At the PET-OMat-S (machine-learned potential) level, PbSnSSe (R3m, rhombohedral) shows a unit cell volume (hexagonal axes) of 330.0 Å³ and a number of formula units Z of 3.
At the r²SCAN level, Ti5Fe4In2 (Cmmm) shows a cell volume V of 344.1 Å³, a number of formula units Z of 2 and a volume per atom of 15.64 Å³.
At the r²SCAN level, spinel LiCrGeO$_{4}$ (Imma, orthorhombic) shows a volume of the conventional unit cell (28 atoms) of 276.6 Å³.
At the r2SCAN+D3(BJ) level, Ga$_{6}$Te$_{4}$SeS (Cm, monoclinic) shows a unit cell volume (24 atoms) of 684.6 Å³ and a volume per atom of 28.52 Å³.
According to rev-vdW-DF2, Re$_{3}$Ge (Pm$\bar{3}$n, cubic) has a conventional cell volume (Z = 2) of 119.1 Å³ and a volume per atom of 14.89 Å³.
At the GGA-PBEsol level, Pd7InSb2As2 (C2/m) (remark: doubtful: it relaxed to a cell whose proportions differ from the given one's by over 8%) shows a volume of the conventional unit cell of 454.6 Å³ and a number of atoms in the cell of 24.
At the r²SCAN level, ScPt2Si (Cmcm) shows a unit-cell volume (Z = 4) of 253.9 Å³.
At the TPSS level, ordered Ga$_{0.125}$Al$_{0.875}$N (Pmm2, orthorhombic) shows a unit cell volume (16 atoms) of 170.9 Å³.
According to vdW-DF-cx, K$_{2}$Bi$_{3}$Pb (R$\bar{3}$m, rhombohedral) has a conventional cell volume (hexagonal axes) of 642.2 Å³ and a number of atoms in the cell of 18.
According to r²SCAN, Na$_{2}$Zr$_{2}$O$_{5}$ (C2/c, monoclinic) has a unit cell volume of 510.5 Å³, a number of formula units Z of 4 and a volume per atom of 14.18 Å³.
According to GGA-PBEsol, Rb5NaSOTe (P4mm) has a unit cell volume of 368.6 Å³ and a number of formula units Z of 1.
At the AM05 level, Eu$_{2}$ZnGe$_{2}$OS$_{6}$ (P$\bar{4}$2$_{1}$m, tetragonal) shows a unit cell volume of 525.6 Å³ and a number of formula units Z of 2.